r²SCAN predicts that monoclinic Li3Al2CrO6 in #12 has a shear modulus of 106.3 GPa and a Young's modulus of 258 GPa.
r²SCAN+rVV10 gives orthorhombic BeGaReO6 in #18 a shear modulus of 27 GPa and a Young's modulus of 66 GPa.
PBE gives zircon-type cerium(IV) orthosilicate a shear modulus of 56.3 GPa and a Young's modulus of 150 GPa.
r²SCAN gives cubic Li2PdGe in #216 a shear modulus of 37 GPa and a Young's modulus of 97 GPa.
r²SCAN+rVV10 predicts that BaZnCl4 in I41/a has a shear modulus of 13 GPa and a Young's modulus of 34 GPa.
PBE predicts that tetragonal PrNi2Ge2 in #129 has a shear modulus of 50.8 GPa and a Young's modulus of 133 GPa.
r²SCAN gives B2 TiZn a shear modulus of 60 GPa and a Young's modulus of 156 GPa.
r²SCAN gives orthorhombic Ti2W4Ni3B6 in #71 a shear modulus of 212.4 GPa and a Young's modulus of 517 GPa.
r²SCAN gives ScNiInAl4 in P4/mmm a shear modulus of 61 GPa and a Young's modulus of 152 GPa.
r²SCAN gives tetragonal EuAl2Te4 in #97 a shear modulus of 17 GPa and a Young's modulus of 43 GPa.
r²SCAN predicts that FeNiRh3Sn in I4/mmm has a shear modulus of 40 GPa and a Young's modulus of 113 GPa.
r²SCAN+rVV10 predicts that orthorhombic CuAuS in #63 has a shear modulus of 21 GPa and a Young's modulus of 58 GPa.
r²SCAN gives cubic WFeGe in #216 a shear modulus of 119 GPa and a Young's modulus of 305 GPa.
r²SCAN gives monoclinic CsAu3P6 in #10 a shear modulus of 18 GPa and a Young's modulus of 46 GPa.
r²SCAN+rVV10 gives monoclinic La2ThGeSe3 in #9 a shear modulus of 42 GPa and a Young's modulus of 105 GPa.
PBE predicts that orthorhombic EuCo5P3 in #63 has a shear modulus of 92.5 GPa and a Young's modulus of 236 GPa.
r²SCAN predicts that rhombohedral Li3Al3Te2O12 in #146 has a shear modulus of 91 GPa and a Young's modulus of 231 GPa.
r²SCAN predicts that cubic KBaNb2O6 in #225 has a shear modulus of 114 GPa and a Young's modulus of 285 GPa.
r²SCAN predicts that tetragonal Cu3ZnSb2 in #115 has a shear modulus of 30 GPa and a Young's modulus of 80 GPa.
r²SCAN predicts that tetragonal V2CoB2H in #127 has a shear modulus of 199 GPa and a Young's modulus of 481 GPa.
PBE gives hexagonal Ti2VIr3Ga3 in #194 a shear modulus of 34.3 GPa and a Young's modulus of 97 GPa.
r²SCAN predicts that hexagonal BaAgPb in #194 has a shear modulus of 15 GPa and a Young's modulus of 40 GPa.
r²SCAN predicts that VRe4B3 in I4/mcm has a shear modulus of 114 GPa and a Young's modulus of 310 GPa.
r²SCAN+rVV10 predicts that BaU2O7 in I41/amd has a shear modulus of 44 GPa and a Young's modulus of 114 GPa.